DFT results

Compound & Space group & System & Functional & Result \\
\hline
scandium gallium nitride (Sc$_{7}$Ga$_{3}$N$_{2}$) & Cmmm, #65 & (100) face, terminated by Sc$_{7}$Ga$_{3}$N$_{2}$ over Sc$_{7}$Ga$_{3}$N$_{2}$ & r²SCAN & Δz of surface N (positive away from the slab center) 0.05 Å; Δz of surface Ga (positive away from the slab center) -0.27 Å \\
alpha-V$_{2}$Zn$_{2}$O$_{7}$(11$\bar{1}$) surface & - & terminated by O over O and ZnO & r²SCAN & Δz of surface O (positive away from the slab center) -0.02 Å \\
calcium nickel germanide (Ca$_{4}$Ni$_{4}$Ge$_{3}$) & Cmcm, #63 & (100) face, terminated by Ca$_{4}$Ni$_{4}$Ge$_{3}$ over Ca$_{4}$Ni$_{4}$Ge$_{3}$ & r²SCAN & Δz of surface Ni (positive away from the slab center) -0.20 Å \\
wurtzite InP(10$\bar{1}$0) surface & - & terminated by InP over InP & r2SCAN+rVV10 & Δz of surface In (positive away from the slab center) -0.52 Å; Δz of surface P (positive away from the slab center) 0.24 Å \\
calcium bismuth copper sulfide (CaBiCuS$_{3}$) & P2$_{1}$/m, #11 & (10$\bar{1}$) face, terminated by Ca over S & r²SCAN & Δz of surface Ca (positive away from the slab center) -0.56 Å \\
barium indium phosphide (BaIn$_{2}$P$_{2}$) & P6$_{3}$/mmc, #194 & (10$\bar{1}$0) face, terminated by In (out of InP) over P (out of InP) and Ba & r2SCAN+rVV10 & Δz of surface In (positive away from the slab center) -0.76 Å \\
barium titanium oxide (Ba$_{3}$Ti$_{2}$O$_{7}$) & Fmm2, #42 & (010) face, terminated by BaO over TiO$_{2}$ & r²SCAN & Δz of surface Ba (positive away from the slab center) -0.01 Å; Δz of surface O (positive away from the slab center) -0.02 Å \\
CaF2-type CoSi$_{2}$(111) surface & - & terminated by Si over Co & r²SCAN & Δz of surface Si (positive away from the slab center) -0.11 Å \\
CuAgGa$_{4}$ intermetallic & P4/mmm, #123 & (100) face, terminated by half a layer of CuGa$_{2}$ over AgGa$_{2}$ & r²SCAN & Δz of surface Cu (positive away from the slab center) -0.19 Å; Δz of surface Ga (positive away from the slab center) -0.19 Å \\
tungsten boride (W$_{3}$B) & Cmcm, #63 & (010) face, terminated by B over 2 W & r²SCAN & Δz of surface B (positive away from the slab center) -0.59 Å \\
Y$_{10}$IrAl$_{3}$ intermetallic & P6$_{3}$/mmc, #194 & (10$\bar{1}$1) face, terminated by half a layer of Y over Y and 2 Al & r²SCAN & Δz of surface Y (positive away from the slab center) 0.11 Å \\
Ba3Tb2O5Cl2 & I4/mmm & (001) surface, ending in Cl over Ba & r²SCAN & Δz of surface Cl (positive away from the slab center) 0.00 Å \\
TiMoCu intermetallic & P4/nmm, #129 & (100) face, terminated by TiMoCu over TiMoCu & r²SCAN & Δz of surface Ti (positive away from the slab center) -0.10 Å; Δz of surface Mo (positive away from the slab center) -0.13 Å; Δz of surface Cu (positive away from the slab center) -0.07 Å \\
Hf4ZrN5 & I4/m & (100) surface, ending in half a plane of ZrN over HfN & r²SCAN & Δz of surface Zr (positive away from the slab center) -0.15 Å; Δz of surface N (positive away from the slab center) -0.04 Å \\
yttrium molybdenum selenide (YMo$_{6}$Se$_{8}$) & R$\bar{3}$, #148 & (01$\bar{1}$2) face, terminated by Se over half a layer of Se and Mo & r²SCAN & Δz of surface Se (positive away from the slab center) 0.14 Å \\
Pt2Mo-type MoNi2 & Immm & (011) surface, ending in Ni over Mo & r²SCAN & Δz of surface Ni (positive away from the slab center) -0.07 Å \\